tetragonal ZrPd5Ga2 (space group I4/mmm) | DFT (r2SCAN) | density ρ 10.41 g cm⁻³ | energy relative to competing phases 24 meV/atom | cohesive energy 4.71 eV atom⁻¹ | total DOS at the Fermi energy 0.31 per eV per atom
orthorhombic U3B2N3 (space group Cmmm) | DFT (r2SCAN) | ΔH_f -1.3 eV atom⁻¹